Simulation summary

Within r²SCAN, the (21$\bar{3}$4) facet of MgHfN$_{2}$ (space group R$\bar{3}$m) (outermost layer MgHfN$_{2}$, subsurface MgHfN$_{2}$, from the bulk band edges) is found to have a surface electron affinity of 2.82 eV.